| Compound | Symmetry | Case | Functional | Remark | Result |
|---|---|---|---|---|---|
| TeO3 | R-3c | face: (0 1 2) | a search for surface states (r2SCAN+rVV10) | a learned potential puts a cut that couldn't be used 0.21 J/m² lower | calculated part of the gap that surface states fill 1.34 eV; calculated reach of filled surface states into the gap 1.31 eV; calculated reach of empty surface states into the gap 0.03 eV |
| INSr₂ | P6₃/mmc, No. 194 | - | r2SCAN+rVV10 shifted to the HSE06 gap | - | refractive index at 589 nm (across c) 2.32; refractive index at 589 nm (along c) 2.39 |
| Sr2MgAu3In4 | P-4m2 | - | r2SCAN | - | volume 25.2 Å³ per atom |
| GaRh₂Zn | P4/mmm, No. 123 | - | r2SCAN | - | permittivity at 633 nm (ε1) 1.9; permittivity at 633 nm (ε2) 17 |
| Ge₃Te₄ | R3̄m, No. 166 | - | HSE06 | - | calculated band gap 0.00 eV |
| AsO₄Sb | I4₁/a, No. 88 | - | LDA | - | bulk modulus 155 GPa |
| CdCu₂Se₄Si | Pmn2₁, No. 31 | - | r2SCAN | - | rms displacement along one axis (Cd, 0 K) 4.7 pm; rms displacement along one axis (Cd, 300 K) 13.1 pm |
| C8H6CaO5 | P21/c | - | r2SCAN+rVV10 | - | electron mass (at 3° from a) 6.6 m_e; electron mass (along b) 8.4 m_e |